DFT results

At the r2SCAN+rVV10 level, glassy Al0.76Hf0.24O1.62 (remark: a learned potential made the glass) shows a vibrational entropy at 300 K of 1.79 k_B per atom and a zero-point energy of 84.9 meV/atom.
At the r2SCAN+rVV10 level, amorphous As19Se37S31Te13 (remark: a learned potential made the glass) shows a vibrational entropy at 300 K of 4.87 k_B per atom and a zero-point energy of 29.3 meV/atom.
At the r2SCAN+rVV10 level, amorphous In59Al32Zn9 oxide (remark: a learned potential made the glass) shows a vibrational entropy at 300 K of 2.38 k_B per atom and a zero-point energy of 69.7 meV/atom.
According to r2SCAN+rVV10, glassy As29Se71 (remark: a learned potential made the glass) has a vibrational entropy at 300 K of 5.17 k_B per atom and a zero-point energy of 25.5 meV/atom.
According to r2SCAN+rVV10, glassy Al0.82Hf0.18O1.59 (remark: a learned potential made the glass) has a vibrational entropy at 300 K of 1.73 k_B per atom and a zero-point energy of 86.6 meV/atom.
At the r2SCAN+rVV10 level, glassy Zn0.36Ga0.33W0.17In0.14O1.575 (remark: a learned potential made the glass) shows a vibrational entropy at 300 K of 2.65 k_B per atom and a zero-point energy of 66.8 meV/atom.
According to r2SCAN+rVV10, glassy Ge45Sb25Te30 (remark: a learned potential made the glass) has a vibrational entropy at 300 K of 5.23 k_B per atom and a zero-point energy of 23.0 meV/atom.
At the r2SCAN+rVV10 level, amorphous Si89Zr11 oxynitride with 76% N (remark: a learned potential made the glass) shows a vibrational entropy at 300 K of 1.37 k_B per atom and a zero-point energy of 106 meV/atom.
At the r2SCAN+rVV10 level, glassy boron-hydrogen (60 at.% B and 40 at.% H, density 1.435 g/cm³) (remark: a learned potential made the glass) shows a vibrational entropy at 300 K of 0.716 k_B per atom and a zero-point energy of 180 meV/atom.
According to r2SCAN+rVV10, glassy Si0.81Zr0.19O2 (remark: a learned potential made the glass) has a vibrational entropy at 300 K of 1.85 k_B per atom and a zero-point energy of 97.5 meV/atom.
At the r2SCAN+rVV10 level, glassy Ge44Se44Te12 (remark: a learned potential made the glass) shows a vibrational entropy at 300 K of 4.96 k_B per atom and a zero-point energy of 25.6 meV/atom.
At the r2SCAN+rVV10 level, amorphous Zr93Y7 oxide (remark: a learned potential made the glass) shows a vibrational entropy at 300 K of 2.26 k_B per atom and a zero-point energy of 67.7 meV/atom.